- AuIn2 (Fm-3m): MS2 cell volume V (Z = 4) 274.4 Å³
- GeTi4C4Sn (I-4): MACE-MPA-0 (machine-learned potential) cell volume V 306.6 Å³, number of formula units Z 2
- CaGeTe2 (P4/mmm): r2SCAN cell volume V 120.0 Å³, number of atoms in the cell 4
- PdNi (C2/m): MEAM (force field) cell volume V 208.8 Å³, number of atoms in the cell 16
- In2Ga2P3As (Cm): PBEsol cell volume V (16 atoms) 373.5 Å³
- antifluorite Li2S (Fm-3m): r2SCAN cell volume V (12 atoms) 184.2 Å³
- Cu2SiTe3 (Cmc2_1): HSE06 cell volume V 631.9 Å³, number of atoms in the cell 24
- MgYScNi2 (I-4m2): HISS cell volume V (Z = 2) 189.8 Å³
- La5SbBi4 (I4/m): PET-MAD-S 1.6 (machine-learned potential) cell volume V (Z = 2) 730.2 Å³, volume per atom 36.51 Å³
- ZrTaB8 (Amm2): r2SCAN cell volume V 170.8 Å³, number of atoms in the cell 20, volume per atom 8.540 Å³
- Sr2CdSe2F2 (P-4m2): LDA cell volume V 146.8 Å³, number of formula units Z 1, volume per atom 20.98 Å³
- Rb2KI3Br6 (C2/m): PET-OMAD-S (machine-learned potential) cell volume V (Z = 2) 865.3 Å³, volume per atom 36.05 Å³
- CaPdGa2Sn (Fmm2): HSE06 cell volume V (20 atoms) 424.7 Å³
- BaPbSn2O6 (Amm2): revTPSS cell volume V (Z = 2) 284.0 Å³, volume per atom 14.20 Å³
- Pb3CdSnS5 (I4mm): PBEsol cell volume V (20 atoms) 486.9 Å³
- LaCrRh6 (P4/mmm): PBEsol cell volume V (Z = 1) 119.4 Å³
- MgY2Li (P4mm): PET-OMat-S (machine-learned potential) cell volume V 107.4 Å³, number of formula units Z 1
- Sn2Pb3Si3 (Amm2): PBEsol cell volume V 494.1 Å³, number of atoms in the cell 16, volume per atom 30.88 Å³
- RhNi2Pt2 (C2/m): MACE-MPA-0 (machine-learned potential) cell volume V (Z = 2) 136.9 Å³
- LaY (P-6m2): PBEsol cell volume V (Z = 1) 65.65 Å³
- Li8TiGeO8 (Amm2): PBE cell volume V (36 atoms) 360.6 Å³
- LiScNiGe (F-43m): MACE-MPA-0+D3(BJ) (machine-learned potential) cell volume V (16 atoms) 211.8 Å³
- GeSn2C3 (P3m1): rev-vdW-DF2 cell volume V (6 atoms) 91.85 Å³, volume per atom 15.31 Å³
- Sb3O3(BO3) (P63/m): r2SCAN cell volume V 394.6 Å³, number of atoms in the cell 20
- MgZrCuAg (F-43m): LDA cell volume V (Z = 4) 264.9 Å³, volume per atom 16.56 Å³
- V4GaC2 (P63/mmc): r2SCAN cell volume V (Z = 2) 158.3 Å³
- GeSi2O6 (C2): rigid-ion Morse (force field) cell volume V (18 atoms) 247.3 Å³
- Mo2As2P (Cm): PBEsol cell volume V 325.7 Å³, number of formula units Z 4, volume per atom 16.29 Å³
- InSe3 (P1): r2SCAN+D3(BJ)-ATM cell volume V 234.3 Å³, number of atoms in the cell 8
- CoRhAl2 (P4/mmm): PBE cell volume V 50.77 Å³, number of formula units Z 1, volume per atom 12.69 Å³
- Ta5W3 (P4/mmm): rMS-RPBEl cell volume V (8 atoms) 135.5 Å³
- P (R-3m): HSE06+D3 cell volume V (hexagonal axes) 683.0 Å³, number of atoms in the cell 24